First-principles data

1. BN (space group F-43m), +3.6% uniaxial strain along [001]: HSE lowest optical phonon at the zone centre (negative if imaginary) 1030 cm⁻¹
2. InAlP2 (space group I-42d), +3% biaxial strain in the (001) plane: PET-OMat-S (machine-learned potential) lowest optical phonon at the zone centre (negative if imaginary) 85.30 cm⁻¹
3. CaMgSe2 (space group P4/mmm): GGA-PBEsol lowest optical phonon at the zone centre (negative if imaginary) 72.22 cm⁻¹
4. HgZn$_{5}$S$_{4}$Te$_{2}$ (space group Cm, no. 8): PET-MAD-S 1.6 (machine-learned potential) lowest optical phonon at the zone centre (negative if imaginary) 35.88 cm⁻¹
5. NaAg$_{3}$TiS$_{4}$ (space group P-43m, no. 215): MACE-MPA-0 (machine-learned potential) lowest optical phonon at the zone centre (negative if imaginary) 35.88 cm⁻¹
6. bismuthinite (Bi$_{2}$S$_{3}$) (space group Pnma, no. 62), -0.75% biaxial strain in the (100) plane: MACE-MPA-0+D3(BJ) (machine-learned potential) lowest optical phonon at the zone centre (negative if imaginary) 17.02 cm⁻¹
7. KMgN$_{3}$O$_{6}$ (space group R3, no. 146): GGA-PBEsol lowest optical phonon at the zone centre (negative if imaginary) 78.45 cm⁻¹, mean electronic relative permittivity 2.802, long-wavelength refractive index (mean over directions) 1.674, birefringence (extraordinary less ordinary index) -0.002
8. Al (space group R-3m, no. 166): PET-OMat-S (machine-learned potential) lowest optical phonon at the zone centre (negative if imaginary) -50.37 cm⁻¹
9. Ru$_{2}$CoAl$_{4}$ (space group R-3m, no. 166), -1% uniaxial strain along [11-20]: GGA-PBEsol lowest optical phonon at the zone centre (negative if imaginary) 105.9 cm⁻¹
10. BaAlGaSe$_{4}$ (space group Ama2, no. 40), +3% uniaxial strain along [001]: r²SCAN lowest optical phonon at the zone centre (negative if imaginary) 37.24 cm⁻¹, mean electronic relative permittivity 4.993, long-wavelength refractive index (mean over directions) 2.234
11. CoNi4Al5 (space group P4/mmm): EAM (force field) lowest optical phonon at the zone centre (negative if imaginary) 77.16 cm⁻¹
12. In4Bi (space group P-3m1), +1.6% uniaxial strain along [1-100]: r²SCAN lowest optical phonon at the zone centre (negative if imaginary) 16.31 cm⁻¹